Computed values

1. ordered In0.125Al0.875As in F-43m, #216: r2SCAN atomic volume 23.5 Å^3/atom